DFT results

According to GW (G₀W₀@r2SCAN), barium cuprate (space group #63) has a quasi-particle pole strength at the valence band top of 0.69 and a spectral weight of the quasiparticle peak at the CBM of 0.69.
At the GW (G₀W₀@r2SCAN) level, Al2O3 (space group C2/m) shows a quasi-particle pole strength at the valence band top of 0.81 and a spectral weight of the quasiparticle peak at the CBM of 0.86.